First-principles data

Ca19In8N7 in Fm-3m
functional: r2SCAN
E$_{form}$: -0.84 eV atom⁻¹

trigonal RuPt in P-3m1
functional: PBEsol
E$_{form}$: 0.01 eV atom⁻¹

monoclinic TbScSe$_{2}$ in C2/m
functional: r2SCAN
E$_{form}$: -1.91 eV atom⁻¹

tetragonal Na$_{3}$Mg$_{2}$Nb$_{9}$Ru$_{2}$ in P4/mmm
functional: r2SCAN
E$_{form}$: -0.06 eV atom⁻¹

tetragonal Mn$_{3}$Fe$_{4}$ in I4/mmm
functional: PBEsol
E$_{form}$: 0.06 eV atom⁻¹

rhombohedral La$_{4}$Zn$_{2}$Al in R-3m
functional: LDA
E$_{form}$: -0.19 eV atom⁻¹

trigonal Ge$_{2}$Ga$_{2}$S$_{5}$ in P-3m1
functional: rev-vdW-DF2
E$_{form}$: -0.51 eV atom⁻¹

Sm3CuSiS7 in P63
functional: r2SCAN
E$_{form}$: -1.80 eV atom⁻¹